Simulation summary

Bi₂Se [P-3m1, No. 164] by PET-MAD-S 1.6 (machine-learned potential) -> unit cell volume 381.0 Å³, number of formula units Z 4
Sr₂HfSnSe₆ [P4mm, No. 99] by PBEsol -> unit cell volume 286.3 Å³, number of atoms in the cell 10
Cu₇Sn₆Bi₃ [R-3m, No. 166] by r2SCAN -> unit-cell volume (hexagonal axes, 48 atoms) 997.9 Å³
CsAgHgCl₄ [P2₁/m, No. 11] by r2SCAN+rVV10 -> volume of the unit cell 408.9 Å³, number of formula units Z 2, volume per atom 29.21 Å³
LaLuO₂Te [I4mm, No. 107] by TM -> unit cell volume 198.7 Å³, number of atoms in the cell 10, volume per atom 19.87 Å³
ordered Mg₀.₄Zn₀.₆Se₀.₂S₀.₈ [I-4m2, No. 119] by r2SCAN+rVV10 -> unit cell volume (20 atoms) 423.4 Å³, volume per atom 21.17 Å³
Mo2GeSi3 [P4/nmm] by PET-OMAD-S (machine-learned potential) -> cell volume V 163.8 Å³, number of formula units Z 2
pyrite-type NiS₂ by LDA -> unit cell volume (Z = 4) 163.4 Å³